Calculated properties

## Hf-Ti-Ru-Zn compound HfTiRuZn (I4/mmm)
PET-MAD-S 1.6 (machine-learned potential) results
volume of the unit cell: 260.5 Å³
number of formula units Z: 4

## LaPd4Zn (F-43m)
SevenNet-0 (machine-learned potential) results
unit cell volume: 443.4 Å³
number of atoms in the cell: 24

## MoSi2-type Zr2Pd
r²SCAN+rVV10 results
cell volume V (Z = 2): 119.1 Å³
volume per atom: 19.84 Å³

## cesium silver molybdenum chloride Cs2AgMoCl6 (Fm-3m)
DFT-PBE results
volume of the conventional unit cell (40 atoms): 1160 Å³

## strontium molybdate(IV) (P2_1/m)
r²SCAN+U+rVV10 results
unit cell volume (Z = 4): 254.6 Å³

## CaPd2GeSi (P4/nmm)
hybrid DFT (HSE06) results
volume of the conventional unit cell: 181.6 Å³
number of formula units Z: 2
volume per atom: 18.16 Å³

## Sr-Al compound Sr2Al3 (Cmcm)
hybrid DFT (HSE06) results
unit cell volume (Z = 4): 591.0 Å³
volume per atom: 29.55 Å³

## copper titanium arsenide Cu2TiAs2 (P-3m1)
SG4 results
volume of the unit cell (5 atoms): 77.86 Å³